Simulation summary

compound & symmetry & method & remark & result \\
\hline
MnSb4Se7 & C2/m & r2SCAN+rVV10 & - & total magnetic moment per formula unit 0.00 μB \\
Mg3WN4 & Pmn21 & r2SCAN & - & magnetic moment 0.00 μB/formula unit \\
CaSc$_{2}$Se$_{4}$ & P2/m & r2SCAN+rVV10 & - & magnetic moment 0.00 μB/formula unit \\
YOs$_{2}$Si$_{2}$ & I4/mmm & r2SCAN & - & total spin moment 0.00 μB/formula unit \\
Sc$_{2}$FeRuCo$_{4}$C$_{2}$ & I4/mmm & WC & another spin order may be lower & magnetic moment per formula unit 1.93 μB \\
Pd$_{2}$Cu$_{5}$ & C2/c & r2SCAN+rVV10 & - & total magnetic moment 0.00 μB per formula unit \\
NaMnPd$_{2}$O$_{6}$ & C2/m & HSE06 & - & magnetic moment 4.0 μB/formula unit \\
LiCd$_{2}$BrCl$_{4}$ & P$\bar{3}$m1 & r2SCAN+D4 & - & magnetic moment per formula unit 0.00 μB \\
La$_{3}$Ni & Pnma & r2SCAN & - & total magnetic moment 0.37 μB/formula unit \\
NdOs$_{2}$Al$_{2}$B & P4/mmm & TM & doubtful: the cell isn't fully relaxed; another spin order may be lower & total spin moment 3.38 μB/formula unit \\
EuIr$_{3}$B & Fd$\bar{3}$m & r2SCAN & - & magnetic moment 6.23 μB per formula unit \\
ZrTiNb$_{8}$ & P4/mmm & r2SCAN & - & total spin moment per formula unit 0.00 μB \\
CsIn$_{4}$Br$_{5}$ & I4/mmm & HSEsol & - & net magnetic moment per formula unit 0.00 μB \\
CsV$_{2}$S$_{2}$F & P4/mmm & r2SCAN & - & magnetic moment per formula unit 0.00 μB \\
AgCoCrF$_{6}$ & Pc & r2SCAN+U & - & magnetic moment 6.00 μB per formula unit \\
CrAlSe$_{3}$ & P2$_{1}$/m & r2SCAN+rVV10 & other calculations of this phase find no net moment & total spin moment 3.0 μB/formula unit \\
Mn3FeBC3 & Pm & r2SCAN & another spin order may be lower & total spin moment per formula unit 9.24 μB \\
CsMo$_{2}$O$_{6}$ & Cmmm & r2SCAN & - & magnetic moment 0.00 μB/formula unit \\
NaRuO$_{2}$ & C2/m & SCAN & the magnetic order is undecided & total magnetic moment per formula unit 1.0 μB \\
CaLaTi$_{2}$O$_{6}$ & P2 & r2SCAN+U & - & magnetic moment per formula unit 0.00 μB \\
CuZn$_{4}$As$_{3}$ & Cm & r2SCAN+rVV10 & - & magnetic moment 0.00 μB/formula unit \\
CsYMnCl$_{6}$ & P$\bar{3}$1m & r2SCAN & another spin order may be lower & magnetic moment 5.00 μB per formula unit \\
WVS3Te & P3m1 & PBE+D3(BJ) & another spin order may be lower & net magnetic moment per formula unit 0.68 μB \\
KPuVBr6 & P-31c & r2SCAN+U & - & total spin moment 8.00 μB per formula unit \\